{"compound": "Mg2Ni2Al", "space_group": "Immm", "method": "r²SCAN", "elastic constant C44 [GPa]": 31.6, "elastic constant C55 [GPa]": 48.6, "elastic constant C66 [GPa]": 57.0}
{"compound": "La2Ta2O7F2", "space_group": "C2/m", "system": "conduction-band electrons", "method": "r²SCAN with spin–orbit coupling", "maximum power factor divided by relaxation time at 300 K [×10¹⁰ W/(m K² s)]": 14, "maximum power factor divided by relaxation time at 600 K [×10¹⁰ W/(m K² s)]": 24, "maximum power factor divided by relaxation time at 900 K [×10¹⁰ W/(m K² s)]": 31}
{"compound": "rock-salt InTe(110) on an α-MoGe2(001) substrate", "method": "r²SCAN+rVV10", "separation work [J/m²]": 1.78, "minimum interfacial distance [Å]": 2.73, "work function of the film minus that of the substrate [eV]": 0.10}
{"compound": "La6Ge2SbSe3", "space_group": "C2/m", "method": "r²SCAN+rVV10", "real dielectric function ε1(633 nm)": 6.3, "dielectric loss factor ε″ at 633 nm wavelength": 7.2}
{"compound": "LaBiO2S", "space_group": "P21/m", "method": "r²SCAN shifted to the HSE06 gap with spin–orbit coupling", "refractive index along the b axis at 589 nm": 2.53, "n (λ = 589 nm, E nearly ⊥ bc)": 2.57, "refractive index n for 589 nm light polarised at 7° to the c axis": 2.67}
{"compound": "RhAl3S6", "space_group": "R-3", "system": "uniaxial [0001] strain of +1.6%", "method": "GGA-PBEsol", "minimum optical phonon frequency ω_min at the Γ point (imaginary modes negative) [1/cm]": 143.6}
{"compound": "Cu3TiTe4", "space_group": "P-43m", "method": "r²SCAN+rVV10", "N(EF) with SOC [per eV per atom]": 0.80}
{"compound": "ZnIn2S4", "space_group": "R3m", "system": "sheet, 2 layers", "method": "MACE-MPA-0+D3(BJ) (machine-learned potential)", "cleaving energy [J/m²]": 0.5}
{"compound": "Pm-3m FeCo(110) on P-62m TaN(10-10)", "method": "r²SCAN+rVV10", "separation work [J/m²]": 3.91, "minimum interfacial distance [Å]": 2.02}
{"compound": "Ti2WSi2", "space_group": "P4/mbm", "method": "r²SCAN", "formation energy [eV per atom]": -0.7}
{"compound": "bilayer with PtSSe on top of WSTe", "method": "HSE06 with r²SCAN's spin-orbit shift", "calculated Eg(bottom layer) [eV]": 1.65, "calculated Eg(top layer) [eV]": 2.11}
{"compound": "CaAlSiH", "space_group": "P3m1", "method": "r²SCAN", "αe": 0.435, "polaron binding energy for electrons [meV]": 21, "effective mass of the electron polaron [mₑ]": 0.36, "Fröhlich electron-phonon coupling parameter for holes": 0.393, "hole polaron stabilization energy [meV]": 19, "polaron-renormalized hole effective mass [mₑ]": 0.44}
{"compound": "Ag2AuTe2", "space_group": "C2/m", "method": "r²SCAN+rVV10", "Ag 4d electron count per atom (filled states)": 9.9, "EF-referenced center of mass of the occupied Ag 4d partial DOS [eV]": -4.44, "Au 5d electron count per atom (filled states)": 9.6, "EF-referenced center of mass of the occupied Au 5d partial DOS [eV]": -4.36, "Te 5s electron count per atom (filled states)": 1.9, "EF-referenced center of mass of the occupied Te 5s partial DOS [eV]": -11.64}
{"compound": "half-Heusler ScPtSb", "space_group": "F-43m", "system": "-2% equibiaxial strain in (110)", "method": "LDA", "calculated Eg (direct) [eV]": 0.675}
{"compound": "Hf5Co2Ir", "space_group": "I4/mcm", "method": "r²SCAN", "real dielectric function ε1(633 nm)": 1.8, "dielectric loss factor ε″ at 633 nm wavelength": 23}
{"compound": "UCo2Ge2", "space_group": "I4/mmm", "method": "r²SCAN", "σ_abs/V for a small spherical nanoparticle in water at λ = 400–700 nm [μm²/μm³]": 17, "σ_abs/V for a small spherical nanoparticle in water at λ = 700–1350 nm [μm²/μm³]": 6.5}
{"compound": "MgPt3O6", "space_group": "Cmmm", "system": "F_O, 4j, frac. coords. 0 0.15 0.5", "method": "r²SCAN with HSE06 band edges", "remark": "further charges may be stable", "number of unpaired electrons in the +1 charge state": 0.00, "number of unpaired electrons in the -1 charge state": 2}
{"compound": "Bi3Al5O12", "space_group": "Ia-3d", "system": "Si_Al, Wyckoff position 24d at (0.38, 0, 0.25)", "method": "r²SCAN with HSE06 band edges", "number of unpaired electrons in the +1 charge state": 0.00, "number of unpaired electrons in the 0 charge state": 1, "number of unpaired electrons in the -1 charge state": 0.00}
{"compound": "Mg2PtZn3", "space_group": "R-3m", "method": "r²SCAN", "width of the hyperbolic frequency range [eV]": 0.00, "average interband ε₂ between 800 and 2500 nm": 31}
{"compound": "HfO2-Al2O3 glass (29.9 mol% Al2O3, balance HfO2)", "method": "r²SCAN with HSE06's shift", "remark": "a learned potential made the glass", "calculated optical gap E_opt from Tauc extrapolation [eV]": 5.744, "RI at 633 nm": 1.915}
{"compound": "LiCo2TeO6", "space_group": "P1", "method": "r²SCAN+U", "E above hull [meV/atom]": 87, "crystal density [g cm⁻³]": 5.49, "ΔEf with SOC [eV per atom]": -1.371}
{"compound": "VCoCuAl", "space_group": "F-43m", "method": "r²SCAN", "R at λ = 450 nm [%]": 54, "R at λ = 550 nm [%]": 48, "R at λ = 633 nm [%]": 46, "R at λ = 650 nm [%]": 46}
{"compound": "Sr2MgIn3", "space_group": "Cm", "method": "r²SCAN", "average net Bader charge per Sr atom [e]": 1.32, "average net Bader charge per Mg atom [e]": 1.18, "average net Bader charge per In atom [e]": -1.27}
{"compound": "LiFeI4", "space_group": "P-42c", "method": "r²SCAN with spin–orbit coupling", "m_orb(Fe) for M ∥ c [Bohr magnetons]": 0.112, "Fe orbital magnetic moment (spin quantization axis along a) [Bohr magnetons]": 0.116}
{"compound": "C16H15NO3", "space_group": "P-1", "method": "r²SCAN+rVV10", "N 2p electron count per atom (filled states)": 3.4, "VBM-referenced center of mass of the occupied N 2p partial DOS [eV]": -3.81}
{"compound": "MgSn3Ge4Te8", "space_group": "R3m", "method": "r²SCAN+rVV10", "crystal density [g cm⁻³]": 6.16, "energy relative to the most stable decomposition products [meV/atom]": 45, "cohesive energy Ec [eV per atom]": 3.25}
{"compound": "Zr6AuBi", "space_group": "I4/mmm", "method": "r²SCAN", "Zr 4d partial density of states at the Fermi level per eV per Zr atom": 1.22, "Au 5d partial density of states at the Fermi level per eV per Au atom": 0.099, "Bi 6s partial density of states at the Fermi level per eV per Bi atom": 0.022, "Bi 6p partial density of states at the Fermi level per eV per Bi atom": 0.26}
{"compound": "Ag2MnAuCl8", "space_group": "P-1", "method": "r²SCAN+U", "shortest Mn–Cl bond length [Å]": 2.28, "shortest Au–Cl bond length [Å]": 2.33, "shortest Ag–Cl bond length [Å]": 2.60}
{"compound": "YNi2GeAs", "space_group": "Fmm2", "method": "MS-B86bl", "electronic density of states near the Fermi level (within about 0.4 eV) [states/eV per atom]": 0.494}
{"compound": "Ba2RhPd4Sb3", "space_group": "P-4m2", "method": "r²SCAN", "Ba 5d partial density of states at the Fermi level per eV per Ba atom": 0.47, "Rh 4d partial density of states at the Fermi level per eV per Rh atom": 2.05, "Pd 4d partial density of states at the Fermi level per eV per Pd atom": 0.46, "Sb 5s partial density of states at the Fermi level per eV per Sb atom": 0.040, "Sb 5p partial density of states at the Fermi level per eV per Sb atom": 0.64}
{"compound": "Na2CoSn5", "space_group": "I-42d", "method": "r²SCAN", "largest atomic magnetic moment [Bohr magnetons]": 1.42, "μ0M [T]": 0.00, "FM stabilisation energy against the most favourable competing order [meV per magnetic atom]": -12}
{"compound": "RbGe3As3", "space_group": "Pnma", "system": "S_As, 4c site (0.12, 0.25, 0.42), most favorable growth conditions for this defect", "method": "r²SCAN+rVV10 with HSE06 band edges", "formation energy (charge +1, Fermi level at VBM) [eV]": 0.59, "formation energy (charge 0, Fermi level at VBM) [eV]": 1.49, "formation energy (charge -1, Fermi level at VBM) [eV]": 2.06}